Au2LaPd4 (I4/mmm); DFT-r2SCAN; net magnetic moment: 0.00 μB per formula unit